Computed values

| Compound | Symmetry | Method | Net moment [μB per atom] |
|---|---|---|---|
| triclinic C10H10MnN8O6 | P-1, triclinic | r2SCAN+rVV10 | 0.14 |
| monoclinic ordered Na1.5Li0.5NpO3 | C2/m, monoclinic | r2SCAN+U | 0.50 |